At the r²SCAN level, IrSi [P21/c] shows a unit cell volume (8 atoms) of 110.3 Å³.
According to PBE, ZrSi4CGe4 [R3m, no. 160] has a unit cell volume (hexagonal axes, Z = 3) of 598.9 Å³.
According to r²SCAN, CaYPd2 [Fm-3m, no. 225] has a unit cell volume (Z = 4) of 340.5 Å³ and a volume per atom of 21.28 Å³.
At the PBEsol level, ordered Mg0.5Cd0.5S [Pc, no. 7] shows a unit cell volume of 180.0 Å³ and a number of atoms in the cell of 8.
At the HSE12s level, TiIr2Ga [I4/mmm, no. 139] shows a unit cell volume of 112.8 Å³ and a number of formula units Z of 2.
At the r²SCAN level, Y3Ru [Pnma] shows a unit cell volume (Z = 4) of 429.8 Å³ and a volume per atom of 26.86 Å³.
According to PET-OMat-S (machine-learned potential), CsPbIBr2 [Cmc21, no. 36] has a unit cell volume (Z = 4) of 871.2 Å³.
At the r²SCAN level, YCo2 [P63/mmc, no. 194] shows a unit cell volume of 188.0 Å³, a number of formula units Z of 4 and a volume per atom of 15.67 Å³.
According to HSE06, GeSCl2 [Pna21] has a unit cell volume of 625.0 Å³, a number of atoms in the cell of 16 and a volume per atom of 39.06 Å³.
At the MACE-MPA-0 (machine-learned potential) level, LaAsO4 [I41/amd, no. 141] shows a unit cell volume of 370.0 Å³ and a number of atoms in the cell of 24.
At the PBEsol level, KCrO2 [C2/m, no. 12] shows a unit cell volume of 93.33 Å³, a number of formula units Z of 2 and a volume per atom of 11.67 Å³.
At the r²SCAN+D4 level, MoO3-II shows a unit cell volume (Z = 2) of 100.5 Å³ and a volume per atom of 12.56 Å³.
At the MACE-MPA-0 (machine-learned potential) level, Pt3Se4 [C2/m] shows a unit cell volume (14 atoms) of 294.8 Å³.
According to r²SCAN+rVV10, MoNi4 [I4/m, no. 87] has a unit cell volume of 112.2 Å³, a number of formula units Z of 2 and a volume per atom of 11.22 Å³.
According to LDA, NaLuTe2 [P63/mmc, no. 194] has a unit cell volume (Z = 2) of 233.1 Å³ and a volume per atom of 29.14 Å³.
At the BEEF-vdW level, Al4PAsSb2 [I-4, no. 82] shows a unit cell volume of 416.3 Å³ and a number of formula units Z of 2.
At the HSEsol level, DyCuGe [P63mc, no. 186] shows a unit cell volume of 109.3 Å³, a number of formula units Z of 2 and a volume per atom of 18.22 Å³.
At the PBEsol level, CsCl-type MgY shows a unit cell volume of 53.07 Å³ and a number of formula units Z of 1.
According to PBE, rhombohedral AgSbTe2 has a unit cell volume (hexagonal axes) of 343.3 Å³, a number of formula units Z of 3 and a volume per atom of 28.61 Å³.
According to PET-OMat-S (machine-learned potential), TaRuN2 [P-3m1] has a unit cell volume of 167.1 Å³ and a number of formula units Z of 4.
According to r²SCAN+U+rVV10, TlMo2O2Cl7 [P-1, no. 2] has a unit cell volume (24 atoms) of 566.9 Å³.
According to r²SCAN+D3(BJ)-ATM, Ag2SiS3 [Cmc21, no. 36] has a unit cell volume of 503.2 Å³, a number of formula units Z of 4 and a volume per atom of 20.96 Å³.
At the PBEsol level, Ag4Cl2IBr [I-4, no. 82] shows a unit cell volume (16 atoms) of 453.1 Å³ and a volume per atom of 28.32 Å³.
According to r²SCAN, LuBi(BO3)2 [P312, no. 149] has a unit cell volume (Z = 1) of 122.1 Å³ and a volume per atom of 12.21 Å³.
At the PET-OMAD-S (machine-learned potential) level, NiAl3 [Pmmm, no. 47] shows a unit cell volume (Z = 1) of 55.03 Å³ and a volume per atom of 13.76 Å³.
At the r²SCAN level, SrRuCdH6 [F-43m, no. 216] shows a unit cell volume of 374.4 Å³ and a number of formula units Z of 4.
At the PBEsol level, half-Heusler LaPtBi shows a unit cell volume of 323.2 Å³ and a number of atoms in the cell of 12.
At the PBEsol level, Co2Cu3AgAl4 [Amm2, no. 38] shows a unit cell volume (20 atoms) of 267.5 Å³ and a volume per atom of 13.37 Å³.
According to r²SCAN, Pd5Pb2Ge [Pbam, no. 55] has a unit cell volume (Z = 2) of 282.7 Å³.
At the PBE level, Co3BeSi2 [P-3m1, no. 164] shows a unit cell volume (6 atoms) of 60.30 Å³.
According to r²SCAN+U+rVV10, TlBiCuCl6 [C2, no. 5] has a unit cell volume (18 atoms) of 527.0 Å³ and a volume per atom of 29.28 Å³.
According to optB86b-vdW, rhombohedral As has a unit cell volume (hexagonal axes, 6 atoms) of 131.1 Å³.